When LuMn4Al8 (space group I4/mmm) is calculated with r²SCAN, the states at the Fermi level is 0.27 per eV per atom.